First-principles data

HSE06 predicts that ordered Sr0.5Ca0.5GeO3 (P4/mmm, No. 123) ((1,1) superlattice) has a CBM effective mass of 0.22 m0.

r2SCAN predicts that gamma′-TiCo3 has a NN Ti–Co separation of 2.54 Å.